DFT results

At the r2SCAN meta-GGA level, cubic LiPd2As [No. 225] shows a total magnetic moment of 0.00 μB per formula unit.
At the DFT (PBE) level, orthorhombic ReBeB [No. 62] shows a total magnetic moment of 0.00 μB per formula unit.
According to r2SCAN meta-GGA, ReTc [Pmma] has a total magnetic moment of 0.00 μB per formula unit.
According to DFT (PBE), orthorhombic V8CrAu2Al [No. 47] has a total magnetic moment of 0.00 μB per formula unit.
At the optB88-vdW level, orthorhombic Cs2RuF2I2Br2 [No. 69] (remark: another spin order may be lower) shows a total magnetic moment of 2.00 μB per formula unit.
According to r2SCAN meta-GGA, hexagonal Pd6Ge2P [No. 189] has a total magnetic moment of 0.00 μB per formula unit.
At the HSE06+D3 level, Li2GeI2Br2 [R-3m] shows a total magnetic moment of 0.00 μB per formula unit.
According to AM05, Y2CrN [C2/m] (remark: another spin order may be lower) has a total magnetic moment of 4.08 μB per formula unit.
At the DFT (PBE) level, monoclinic MnAl2B6 [No. 12] (remark: another spin order may be lower) shows a total magnetic moment of 2.09 μB per formula unit.
At the r2SCAN meta-GGA level, rhombohedral Be5TiN4 [No. 160] shows a total magnetic moment of 0.00 μB per formula unit.
At the r2SCAN meta-GGA level, Hf8N [P-3m1] shows a total magnetic moment of 0.00 μB per formula unit.
According to DFT (PBEsol), spinel zinc indate [No. 227] has a total magnetic moment of 0.00 μB per formula unit.
At the PBEsol+SOC level, cubic YNp3Sb4 [No. 221] (remark: another spin order may be lower) shows a total magnetic moment of 10.41 μB per formula unit.
According to r2SCAN+rVV10, tetragonal CuMgCdInTe4 [No. 82] has a total magnetic moment of 0.00 μB per formula unit.
According to r2SCAN meta-GGA, Ce2Hf2O5S2 [I4/mmm] has a total magnetic moment of 2.00 μB per formula unit.
According to r2SCAN meta-GGA, cubic AuZn2 [No. 227] has a total magnetic moment of 0.00 μB per formula unit.